crystal  space group  system  functional  remark  valence band maximum below the vacuum level [eV]
monoclinic Ca3Al2N4  C2/c  (100) surface plane  DFT-r2SCAN  -  2.1
monoclinic C6H7BrN2O3Pb  P21/c  (100) surface plane, Br-terminated, with H beneath, from the bulk band edges  DFT-HSE06  -  6.8
monoclinic BaGa4Se7  Pc  (010) surface plane, terminated by half a layer of Se, with BaGaSe beneath, from the bulk band edges  r2SCAN+rVV10  -  6.2
orthorhombic Ba5In4Te4S7  Imm2  (010) surface plane, Te-terminated, with In beneath, from the bulk band edges  r2SCAN+rVV10  -  5.5
Tm2MgSe4 spinel  -  (111) surface plane, terminated by half a layer of Tm, with Mg beneath, from the bulk band edges  r2SCAN+rVV10  4f levels left out  5.2
ordered Sn0.5Ge0.5O2  -  two-dimensional (2D) nanosheet  PBEsol+D3  -  8.4
Cs2ZnCl4  Pnma  (100) surface, ending in Cl over Cs, from the bulk band edges  r2SCAN+rVV10  -  6.5
triclinic CoMnV4O12  P1  (01-1) surface plane, terminated by 2 O, with MnV2O2 beneath, from the bulk band edges  DFT-HSE06  -  8.1
hexagonal ordered WSe1.5S0.5  P-6m2  (0001) surface plane, Se-terminated, with W, Se and S beneath, from the bulk band edges  DFT-HSE06  -  5.3
orthorhombic Mg2CdZn2Se5  Imm2  (100) surface plane, 6.2 Å slab  DFT-HSE06  -  6.4
orthorhombic Li3TaO4  Pmn21  (110) surface plane, Li-terminated, with O and Li beneath, from the bulk band edges  DFT-HSE06  -  7.6
C10H14N2O8P2Zn2  P21/c  (10-2) surface, ending in H (out of ZnH) over C (out of CPO), N, H, C and H, from the bulk band edges  r2SCAN+rVV10  -  6.7